Simulation summary

Rh$_3$P$_2$ [P-4m2, #115]; r²SCAN+rVV10, for the best-conducting or the mean polarisation (remark: above a zero of ε1 at 1.02 eV that is too damped to count); energy of the lowest plasmon for the best-conducting or the mean polarisation: 21.45 eV
NbPSe [Immm]; r²SCAN, for the best-conducting or the mean polarisation (remark: above a zero of ε1 at 0.72 eV that is too damped to count); energy of the lowest plasmon for the best-conducting or the mean polarisation: 20.82 eV
body-centered cubic Nb; r²SCAN, for the best-conducting or the mean polarisation (remark: above a zero of ε1 at 2.15 eV that is too damped to count); energy of the lowest plasmon for the best-conducting or the mean polarisation: 10.65 eV
LaFeSi [P4/nmm, #129]; r²SCAN, for the best-conducting or the mean polarisation (remark: above a zero of ε1 at 1.63 eV that is too damped to count); energy of the lowest plasmon for the best-conducting or the mean polarisation: 14.19 eV
Tm$_6$Ni$_2$Pb [Immm, #71], wavelength: 430, thickness: 10; r²SCAN, for the best-conducting or the mean polarisation (remark: above a zero of ε1 at 1.34 eV that is too damped to count); energy of the lowest plasmon for the best-conducting or the mean polarisation: 13.66 eV
Hf$_3$GaO [Cmcm, #63], wavelength: 555, thickness: 200; PBEsol, for the best-conducting or the mean polarisation (remark: above a zero of ε1 at 1.47 eV that is too damped to count); energy of the lowest plasmon for the best-conducting or the mean polarisation: 17.89 eV
Ca3Zn3Ga2 [Cmcm]; r²SCAN, for the best-conducting or the mean polarisation (remark: above a zero of ε1 at 1.48 eV that is too damped to count); energy of the lowest plasmon for the best-conducting or the mean polarisation: 12.40 eV
La$_3$RhSn [Pnma, #62]; r²SCAN, for the best-conducting or the mean polarisation (remark: above a zero of ε1 at 0.41 eV that is too damped to count); energy of the lowest plasmon for the best-conducting or the mean polarisation: 11.82 eV
LiAuSn [P6$_3$/mmc, #194]; r²SCAN, for the best-conducting or the mean polarisation (remark: above a zero of ε1 at 5.34 eV that is too damped to count); energy of the lowest plasmon for the best-conducting or the mean polarisation: 10.29 eV
Nb$_2$Mn$_3$Al [P6$_3$/mmc, #194], wavelength: 633, thickness: 10; r²SCAN, for the best-conducting or the mean polarisation (remark: above a zero of ε1 at 0.12 eV that is too damped to count); energy of the lowest plasmon for the best-conducting or the mean polarisation: 19.49 eV
HoAlGe [Cmcm]; r²SCAN, for the best-conducting or the mean polarisation (remark: above a zero of ε1 at 0.80 eV that is too damped to count); energy of the lowest plasmon for the best-conducting or the mean polarisation: 15.69 eV
BaCaAg [P2$_1$/c, #14]; r²SCAN, for the best-conducting or the mean polarisation; energy of the lowest plasmon for the best-conducting or the mean polarisation: 4.21 eV